Calculated properties

BaVSbO₆ in P-31c, #163 | r2SCAN shifted to the HSE06 gap | refractive index at long wavelengths: 2.07 | electronic permittivity: 4.27 | refractive index at 589 nm: 2.16 | birefringence at long wavelengths: 0.094 | birefringence at 589 nm: 0.112 | Abbe number: 15
Cs₂CdCrS₄ in Fddd, #70 | r2SCAN+rVV10 shifted to the HSE06 gap | refractive index at long wavelengths: 2.11 | electronic permittivity: 4.45 | refractive index at 589 nm: 2.30 | birefringence at long wavelengths: 0.115 | birefringence at 589 nm: 0.093 | onset of direct absorption at 1 per μm: 2.38 eV
CaMnAl4SiO3(PO4)3(OH)5 in C2/m | r2SCAN+U shifted to the HSE06 gap | refractive index at long wavelengths: 1.65 | electronic permittivity: 2.71 | refractive index at 589 nm: 1.66 | birefringence at long wavelengths: 0.017 | birefringence at 589 nm: 0.017 | Abbe number: 83
CsNaSrCl₄ in P2₁/m, #11 | r2SCAN+rVV10 shifted to the HSE06 gap | refractive index at long wavelengths: 1.60 | electronic permittivity: 2.57 | refractive index at 589 nm: 1.62 | birefringence at long wavelengths: 0.020 | birefringence at 589 nm: 0.021 | Abbe number: 47
hydrazine borane (BN₂H₇) | r2SCAN+rVV10 shifted to the HSE06 gap | refractive index at long wavelengths: 1.58 | electronic permittivity: 2.51 | refractive index at 589 nm: 1.60 | birefringence at long wavelengths: 0.046 | birefringence at 589 nm: 0.049 | Abbe number: 60
BaGd2PdO5 in P4/mbm | r2SCAN shifted to the HSE06 gap | refractive index at long wavelengths: 2.18 | electronic permittivity: 4.75 | refractive index at 589 nm: 2.24 | birefringence at long wavelengths: 0.070 | birefringence at 589 nm: 0.085 | Abbe number: 28
Sr₂CeCu₂S₅ in C2/m, #12 | r2SCAN shifted to the HSE06 gap | refractive index at long wavelengths: 2.65 | electronic permittivity: 7.00 | refractive index at 589 nm: 3.07 | birefringence at long wavelengths: 0.391 | birefringence at 589 nm: 0.672 | onset of direct absorption at 1 per μm: 1.55 eV
Rb₂TlBiO₄ in I-4, #82 | r2SCAN shifted to the HSE06 gap | refractive index at long wavelengths: 2.14 | electronic permittivity: 4.58 | refractive index at 589 nm: 2.62 | birefringence at long wavelengths: 0.115 | birefringence at 589 nm: 0.130 | onset of direct absorption at 1 per μm: 2.37 eV
CsRhCdH₆ in P312, #149 | r2SCAN shifted to the HSE06 gap | refractive index at long wavelengths: 1.94 | electronic permittivity: 3.77 | refractive index at 589 nm: 2.00 | birefringence at long wavelengths: 0.120 | birefringence at 589 nm: 0.146 | Abbe number: 21
Al₂SnO₄F₂ in Pnma, #62 | r2SCAN shifted to the HSE06 gap | refractive index at long wavelengths: 1.67 | electronic permittivity: 2.79 | refractive index at 589 nm: 1.69 | birefringence at long wavelengths: 0.020 | birefringence at 589 nm: 0.024 | Abbe number: 50
BaInSiH in P3m1 | r2SCAN shifted to the HSE06 gap | refractive index at long wavelengths: 3.55 | electronic permittivity: 12.6 | refractive index at 589 nm: 4.36 | birefringence at long wavelengths: 0.482 | birefringence at 589 nm: 0.966 | onset of direct absorption at 1 per μm: 1.43 eV
K₄Tc₂OCl₁₀ in I4/mmm, #139 | r2SCAN+rVV10 shifted to the HSE06 gap | refractive index at long wavelengths: 1.91 | electronic permittivity: 3.63 | refractive index at 589 nm: 1.99 | birefringence at long wavelengths: 0.159 | birefringence at 589 nm: 0.242 | Abbe number: 12
BaYAuSe₂S in Cmcm, #63 | r2SCAN+rVV10 shifted to the HSE06 gap | refractive index at long wavelengths: 2.66 | electronic permittivity: 7.08 | refractive index at 589 nm: 2.90 | birefringence at long wavelengths: 0.052 | birefringence at 589 nm: 0.085 | onset of direct absorption at 1 per μm: 2.45 eV
Li(NH₃)BH₄ in Pnma, #62 | r2SCAN+rVV10 shifted to the HSE06 gap | refractive index at long wavelengths: 1.49 | electronic permittivity: 2.21 | refractive index at 589 nm: 1.50 | birefringence at long wavelengths: 0.022 | birefringence at 589 nm: 0.022 | Abbe number: 55
CsC₃ON₃ in P2₁/c, #14 | r2SCAN shifted to the HSE06 gap | refractive index at long wavelengths: 1.71 | electronic permittivity: 2.92 | refractive index at 589 nm: 1.75 | birefringence at long wavelengths: 0.389 | birefringence at 589 nm: 0.436 | Abbe number: 21
RbKGa₂H₈ in R-3, #148 | r2SCAN shifted to the HSE06 gap | refractive index at long wavelengths: 1.61 | electronic permittivity: 2.58 | refractive index at 589 nm: 1.63 | birefringence at long wavelengths: 0.005 | birefringence at 589 nm: 0.005 | Abbe number: 32
Rb₂GeTeSe₂ in C2/m, #12 | r2SCAN+rVV10 shifted to the HSE06 gap | refractive index at long wavelengths: 2.18 | electronic permittivity: 4.74 | refractive index at 589 nm: 2.36 | birefringence at long wavelengths: 0.260 | birefringence at 589 nm: 0.378 | onset of direct absorption at 1 per μm: 2.40 eV
Mg₃₀ZnTiO₃₂ in P4/mmm, #123 | r2SCAN+U shifted to the HSE06 gap | refractive index at long wavelengths: 1.74 | electronic permittivity: 3.01 | refractive index at 589 nm: 1.76 | birefringence at long wavelengths: 0.003 | birefringence at 589 nm: 0.005 | onset of direct absorption at 1 per μm: 5.83 eV
CsClF₆ in R-3m, #166 | r2SCAN shifted to the HSE06 gap | refractive index at long wavelengths: 1.73 | electronic permittivity: 2.99 | refractive index at 589 nm: 1.79 | birefringence at long wavelengths: 0.002 | birefringence at 589 nm: 0.002 | Abbe number: 17
Rb₃Pm₂AcSe₆ in C2/m, #12 | r2SCAN+rVV10 shifted to the HSE06 gap | refractive index at long wavelengths: 2.23 | electronic permittivity: 4.98 | refractive index at 589 nm: 2.37 | birefringence at long wavelengths: 0.109 | birefringence at 589 nm: 0.148 | Abbe number: 11
CH₈CuN₂O₅P₂ in C2/c, #15 | r2SCAN+rVV10 shifted to the HSE06 gap | refractive index at long wavelengths: 1.63 | electronic permittivity: 2.65 | refractive index at 589 nm: 1.64 | birefringence at long wavelengths: 0.054 | birefringence at 589 nm: 0.057 | Abbe number: 59
double perovskite Cs₂NaBiF₆ | r2SCAN shifted to the HSE06 gap + spin-orbit coupling | refractive index at long wavelengths: 1.61 | electronic permittivity: 2.59 | refractive index at 589 nm: 1.63 | Abbe number: 40 | onset of direct absorption at 1 per μm: 5.56 eV | computed onset above band gap: 0.34 eV
Sr₃CoRuO₆ in C2/c, #15 | r2SCAN+U shifted to the HSE06 gap | refractive index at long wavelengths: 2.10 | electronic permittivity: 4.41 | refractive index at 589 nm: 2.24 | birefringence at long wavelengths: 0.141 | birefringence at 589 nm: 0.245 | onset of direct absorption at 1 per μm: 2.26 eV
Rb₆Si₁₀O₂₃ in Amm2, #38 | r2SCAN shifted to the HSE06 gap | refractive index at long wavelengths: 1.54 | electronic permittivity: 2.36 | refractive index at 589 nm: 1.55 | birefringence at long wavelengths: 0.011 | birefringence at 589 nm: 0.011 | Abbe number: 76
Ca₃BiBr₃ in Pm-3m, #221 | r2SCAN+rVV10 shifted to the HSE06 gap | refractive index at long wavelengths: 2.19 | electronic permittivity: 4.78 | refractive index at 589 nm: 2.41 | onset of direct absorption at 1 per μm: 2.40 eV | computed onset above band gap: 0.00 eV | onset of direct absorption at 10 per μm: 2.82 eV
Ba2(BO3)Br in P-3m1 | r2SCAN shifted to the HSE06 gap | refractive index at long wavelengths: 1.75 | electronic permittivity: 3.05 | refractive index at 589 nm: 1.77 | birefringence at long wavelengths: 0.029 | birefringence at 589 nm: 0.031 | Abbe number: 46
Sr(N₃)₂ in Fddd, #70 | r2SCAN shifted to the HSE06 gap | refractive index at long wavelengths: 1.86 | electronic permittivity: 3.47 | refractive index at 589 nm: 1.91 | birefringence at long wavelengths: 0.608 | birefringence at 589 nm: 0.670 | Abbe number: 25
Zn₂P₂O₇ in P-1, #2 | r2SCAN shifted to the HSE06 gap | refractive index at long wavelengths: 1.68 | electronic permittivity: 2.81 | refractive index at 589 nm: 1.69 | birefringence at long wavelengths: 0.031 | birefringence at 589 nm: 0.032 | Abbe number: 76
Rb2HgPdF6 in Fm-3m | r2SCAN shifted to the HSE06 gap | refractive index at long wavelengths: 1.74 | electronic permittivity: 3.04 | refractive index at 589 nm: 1.83 | onset of direct absorption at 1 per μm: 2.91 eV | computed onset above band gap: 0.51 eV | onset of direct absorption at 10 per μm: 3.25 eV
CsAm(SO₄)₂ in P-3, #147 | r2SCAN shifted to the HSE06 gap | refractive index at long wavelengths: 1.55 | electronic permittivity: 2.40 | refractive index at 589 nm: 1.56 | birefringence at long wavelengths: 0.015 | birefringence at 589 nm: 0.015 | Abbe number: 66
Tl₂Ag₂GeTe₄ in Fmm2, #42 | r2SCAN+rVV10 shifted to the HSE06 gap | refractive index at long wavelengths: 3.56 | electronic permittivity: 12.7 | refractive index at 589 nm: 3.91 | birefringence at long wavelengths: 0.260 | birefringence at 589 nm: 0.766 | onset of direct absorption at 1 per μm: 1.18 eV
KRuF₆ in R-3m, #166 | r2SCAN shifted to the HSE06 gap | refractive index at long wavelengths: 1.64 | electronic permittivity: 2.70 | refractive index at 589 nm: 1.68 | birefringence at long wavelengths: 0.019 | birefringence at 589 nm: 0.018 | Abbe number: 27